DFT results

* NiLuLiSi [F-43m]: PBEsol heat of formation -0.6 eV/atom
* Mo2VTiSe4Te4 [P3m1], superlattice with 1/1 periodicity: LDA (remark: doubtful: it includes the strain energy of another functional's geometry) heat of formation -0.5 eV/atom